[DFT-r2SCAN] Ti3CN2 (P-3m1): minimum over directions of the r2SCAN phonon-limited resistivity ρ at 300 K = 15.75 micro-ohm cm, maximum-to-minimum directional resistivity ratio from the r²SCAN functional = 1.09, ρph(77 K) from Ziman's formula with r2SCAN = 0.98 micro-ohm cm, phonon-limited (1/ρ)(dρ/dT) at T = 300 K = 0.465 % per K, Drude relaxation time at 300 K (r2SCAN) = 6.7 fs, plasma energy ħω_p (r2SCAN) = 6.62 eV
[DFT-r2SCAN] La3HgO2 (Immm): minimum over directions of the r2SCAN phonon-limited resistivity ρ at 300 K = 48.96 micro-ohm cm